DFT results

1. Sr₂Rh₃PtBi₄ (P-4m2): r²SCAN+rVV10 energy above the ground-state hull 60 meV atom⁻¹, cohesive energy (E_coh) 4.26 eV/atom, N(E_F) 0.57 per eV per atom, unrenormalized Sommerfeld coefficient γ_0 13.5 mJ/(mol K²), density 10.42 g/cm³, ΔE_f with SOC -0.428 eV/atom
2. Ti₄GaC₃ MAX phase: r²SCAN+DMFT at 600 K with a fixed double counting relative DMFT spectral weight of the magnetic ions at the poorer gap edge (taken as 0 for no gap or a gap set by a wide band) 0.00 %, electronic heat capacity coefficient by DMFT 4.40 mJ/(mol K²)